DFT results

FePtCo6 in P4/mmm by SevenNet-l3i5 (machine-learned potential) → cell volume 92.60 Å³, number of formula units Z 1, volume per atom 11.57 Å³
Pd2LaMgSi in I-4m2, No. 119 by r2SCAN → cell volume 198.0 Å³, number of atoms in the cell 10
Hg2MgSSe2 in Cmc21, No. 36 by r2SCAN → cell volume 650.7 Å³, number of formula units Z 4, volume per atom 27.11 Å³
MnBF6 in P21, No. 4 by r²SCAN+U+rVV10 → cell volume (16 atoms) 177.6 Å³
Hg2CuCsSe3 in Ama2, No. 40 by r²SCAN+rVV10 → cell volume 794.4 Å³, number of atoms in the cell 28
elemental silicon in Ia-3, No. 206 by Tersoff (force field) → cell volume (16 atoms) 293.3 Å³
ZrPd2In in Fm-3m by TM → cell volume (16 atoms) 281.5 Å³
Al5Sb3As2 in C2, No. 5 by PBEsol → cell volume 531.6 Å³, number of formula units Z 2
SnMg4SeTe4 in R3m, No. 160 by PET-OMAD-S (machine-learned potential) → cell volume (hexagonal axes, Z = 3) 773.2 Å³
WNbN2Br2 in P-6m2, No. 187 by PBEsol → cell volume (6 atoms) 90.88 Å³, volume per atom 15.15 Å³
Al4Co3Pt in P4/mmm, No. 123 by PET-OMat-S (machine-learned potential) → cell volume (8 atoms) 99.09 Å³, volume per atom 12.39 Å³
SnSiGe2 in I-42d, No. 122 by PBE → cell volume (16 atoms) 408.9 Å³, volume per atom 25.56 Å³